r2SCAN with HSE06 band edges run on ferroelectric orthorhombic HfO2, Ni_Hf center (remark: further charges may be stable) finished: transition level above valence band (-1/-2) = 1.82 eV, transition level below conduction band (-1/-2) = 4.26 eV